Simulation summary

Crystal; Space group; System; Method; Remark; Result
Dy(OH)2Cl; P21/m; electrons; HSE06; -; "peak τ-scaled power factor σS²/τ at 300 K 4.1 ×10¹⁰ W/(m K² s); peak τ-scaled power factor σS²/τ at 600 K 12 ×10¹⁰ W/(m K² s); peak τ-scaled power factor σS²/τ at 900 K 22 ×10¹⁰ W/(m K² s)"
ZnIn2SeS3; P1; holes; HSE06 + spin-orbit coupling; -; (PF/τ)_max (300 K, abs(S) ≥ 100 μV/K) 7.1 ×10¹⁰ W/(m K² s)
In2Te5; C2/m; electrons; r²SCAN + spin-orbit coupling; The undoped crystal's own electrons and holes change the coefficient by 10 μV/K or more up to 10¹⁸ per cm³ at 900 K, and the second set's often at heavier doping and lower temperature too. Those values hang on the gap, and on giving electrons and holes the same relaxation time. r2SCAN usually makes a gap too narrow; "(PF/τ)_max (300 K, abs(S) ≥ 100 μV/K) 5.0 ×10¹⁰ W/(m K² s); (PF/τ)_max (600 K, abs(S) ≥ 100 μV/K) 16 ×10¹⁰ W/(m K² s)"
rock-salt BaO; Fm-3m; electrons; r²SCAN + spin-orbit coupling; -; "peak τ-scaled power factor σS²/τ at 300 K 11 ×10¹⁰ W/(m K² s); peak τ-scaled power factor σS²/τ at 600 K 30 ×10¹⁰ W/(m K² s); peak τ-scaled power factor σS²/τ at 900 K 55 ×10¹⁰ W/(m K² s)"
AgNbO3; Cmcm; holes; HSE06 + spin-orbit coupling; -; "peak τ-scaled power factor σS²/τ at 300 K 24 ×10¹⁰ W/(m K² s); peak τ-scaled power factor σS²/τ at 600 K 37 ×10¹⁰ W/(m K² s); peak τ-scaled power factor σS²/τ at 900 K 37 ×10¹⁰ W/(m K² s)"
orthorhombic strontium zinc oxide; Pna2_1, No. 33; valence-band holes; r²SCAN + spin-orbit coupling; The holes are so heavy that they may hop rather than move in bands, which the calculation assumes; "peak τ-scaled power factor σS²/τ at 300 K 12 ×10¹⁰ W/(m K² s); peak τ-scaled power factor σS²/τ at 600 K 17 ×10¹⁰ W/(m K² s); peak τ-scaled power factor σS²/τ at 900 K 17 ×10¹⁰ W/(m K² s)"
potassium nitrate-III; -; conduction electrons; HSE06 + spin-orbit coupling; -; "peak τ-scaled power factor σS²/τ at 300 K 7.9 ×10¹⁰ W/(m K² s); peak τ-scaled power factor σS²/τ at 600 K 19 ×10¹⁰ W/(m K² s); peak τ-scaled power factor σS²/τ at 900 K 26 ×10¹⁰ W/(m K² s)"
monoclinic Li3Zn2SbO6; C2/m, No. 12; conduction electrons; r²SCAN + spin-orbit coupling; -; "peak τ-scaled power factor σS²/τ at 300 K 2.7 ×10¹⁰ W/(m K² s); peak τ-scaled power factor σS²/τ at 600 K 7.5 ×10¹⁰ W/(m K² s); peak τ-scaled power factor σS²/τ at 900 K 13 ×10¹⁰ W/(m K² s)"
Ag3VSeS3; R3m; holes; HSE06 + spin-orbit coupling; -; "peak τ-scaled power factor σS²/τ at 300 K 15 ×10¹⁰ W/(m K² s); peak τ-scaled power factor σS²/τ at 600 K 41 ×10¹⁰ W/(m K² s); peak τ-scaled power factor σS²/τ at 900 K 62 ×10¹⁰ W/(m K² s)"
monoclinic Ag2ZrTe3; C2/m, No. 12; valence-band holes; r²SCAN + spin-orbit coupling; The undoped crystal's own electrons and holes change the coefficient by 10 μV/K or more up to 10¹⁹ per cm³ at 600 K and up to 10²⁰ at 900 K, and the second set's often at heavier doping and lower temperature too. Those values hang on the gap, and on giving electrons and holes the same relaxation time. r2SCAN usually makes a gap too narrow; (PF/τ)_max (300 K, abs(S) ≥ 100 μV/K) 6.7 ×10¹⁰ W/(m K² s)
MgHgSn2As4; I-4; holes; r²SCAN + spin-orbit coupling; The undoped crystal's own electrons and holes change the coefficient by 10 μV/K or more up to 10¹⁸ per cm³ at 300 K, up to 10¹⁹ at 600 K and up to 10²⁰ at 900 K, and the second set's often at heavier doping and lower temperature too. Those values, of which some even have their sign reversed, hang on the gap, and on giving electrons and holes the same relaxation time. r2SCAN usually makes a gap too narrow. HSE06 gives these bands a gap of 0.41 eV; "peak τ-scaled power factor σS²/τ at 300 K 8.7 ×10¹⁰ W/(m K² s); peak τ-scaled power factor σS²/τ at 600 K 30 ×10¹⁰ W/(m K² s); peak τ-scaled power factor σS²/τ at 900 K 54 ×10¹⁰ W/(m K² s)"
TaON; I41md; holes; HSE06 + spin-orbit coupling; -; (PF/τ)_max (600 K, abs(S) ≥ 100 μV/K) 19 ×10¹⁰ W/(m K² s)
h-boron nitride; -; valence-band holes; r²SCAN + spin-orbit coupling; -; "peak τ-scaled power factor σS²/τ at 300 K 37 ×10¹⁰ W/(m K² s); peak τ-scaled power factor σS²/τ at 600 K 73 ×10¹⁰ W/(m K² s); peak τ-scaled power factor σS²/τ at 900 K 110 ×10¹⁰ W/(m K² s)"
Ba2Ta2O7; C2/m; holes; r²SCAN + spin-orbit coupling; -; "peak τ-scaled power factor σS²/τ at 300 K 9.9 ×10¹⁰ W/(m K² s); peak τ-scaled power factor σS²/τ at 600 K 13 ×10¹⁰ W/(m K² s); peak τ-scaled power factor σS²/τ at 900 K 12 ×10¹⁰ W/(m K² s)"
trigonal Rb3Sb2Br9; P-3m1, No. 164; conduction electrons; HSE06 + spin-orbit coupling; -; "peak τ-scaled power factor σS²/τ at 300 K 11 ×10¹⁰ W/(m K² s); peak τ-scaled power factor σS²/τ at 600 K 20 ×10¹⁰ W/(m K² s); peak τ-scaled power factor σS²/τ at 900 K 26 ×10¹⁰ W/(m K² s)"
monoclinic PbTi(PO4)2; C2/c, No. 15; conduction electrons; r²SCAN + spin-orbit coupling; -; "peak τ-scaled power factor σS²/τ at 300 K 12 ×10¹⁰ W/(m K² s); peak τ-scaled power factor σS²/τ at 600 K 15 ×10¹⁰ W/(m K² s); peak τ-scaled power factor σS²/τ at 900 K 15 ×10¹⁰ W/(m K² s)"
Pb2ZrTiO6; Cm; holes; r²SCAN + spin-orbit coupling; -; "peak τ-scaled power factor σS²/τ at 300 K 11 ×10¹⁰ W/(m K² s); peak τ-scaled power factor σS²/τ at 600 K 34 ×10¹⁰ W/(m K² s); peak τ-scaled power factor σS²/τ at 900 K 53 ×10¹⁰ W/(m K² s)"
monoclinic antimony selenide; C2/m, No. 12; conduction electrons; HSE06 + spin-orbit coupling; -; (PF/τ)_max (300 K, abs(S) ≥ 100 μV/K) 14 ×10¹⁰ W/(m K² s)
tetragonal Cd2SnGeAs4; I-4, No. 82; conduction electrons; r²SCAN + spin-orbit coupling; The undoped crystal's own electrons and holes change the coefficient by 10 μV/K or more up to 10¹⁸ per cm³ at 600 K and up to 10¹⁸ at 900 K, and the second set's often at heavier doping and lower temperature too. Those values hang on the gap, and on giving electrons and holes the same relaxation time. r2SCAN usually makes a gap too narrow. HSE06 gives these bands a gap of 0.39 eV; "peak τ-scaled power factor σS²/τ at 300 K 0.43 ×10¹⁰ W/(m K² s); peak τ-scaled power factor σS²/τ at 600 K 1.5 ×10¹⁰ W/(m K² s); peak τ-scaled power factor σS²/τ at 900 K 3.5 ×10¹⁰ W/(m K² s)"
molybdenite (molybdenum disulfide); P6_3/mmc, No. 194; valence-band holes; HSE06 + spin-orbit coupling; -; "peak τ-scaled power factor σS²/τ at 300 K 3.6 ×10¹⁰ W/(m K² s); peak τ-scaled power factor σS²/τ at 600 K 11 ×10¹⁰ W/(m K² s); peak τ-scaled power factor σS²/τ at 900 K 19 ×10¹⁰ W/(m K² s)"
SrAl4O7; C2/c; holes; HSE06 + spin-orbit coupling; -; "peak τ-scaled power factor σS²/τ at 300 K 15 ×10¹⁰ W/(m K² s); peak τ-scaled power factor σS²/τ at 600 K 20 ×10¹⁰ W/(m K² s); peak τ-scaled power factor σS²/τ at 900 K 23 ×10¹⁰ W/(m K² s)"
BaSbSe2F; P-1; electrons; HSE06 + spin-orbit coupling; -; "(PF/τ)_max (300 K, abs(S) ≥ 100 μV/K) 6.1 ×10¹⁰ W/(m K² s); (PF/τ)_max (600 K, abs(S) ≥ 100 μV/K) 25 ×10¹⁰ W/(m K² s)"
monoclinic BaIr4S8; C2/m, No. 12; conduction electrons; HSE06 + spin-orbit coupling; -; "peak τ-scaled power factor σS²/τ at 300 K 6.6 ×10¹⁰ W/(m K² s); peak τ-scaled power factor σS²/τ at 600 K 11 ×10¹⁰ W/(m K² s); peak τ-scaled power factor σS²/τ at 900 K 11 ×10¹⁰ W/(m K² s)"
orthorhombic Ca2In2O5; Ima2, No. 46; conduction electrons; r²SCAN + spin-orbit coupling; -; "peak τ-scaled power factor σS²/τ at 300 K 2.5 ×10¹⁰ W/(m K² s); peak τ-scaled power factor σS²/τ at 600 K 6.7 ×10¹⁰ W/(m K² s); peak τ-scaled power factor σS²/τ at 900 K 12 ×10¹⁰ W/(m K² s)"